r2SCAN gives HfMoNiB2 (Imm2) a theoretical band gap of 0.00 eV.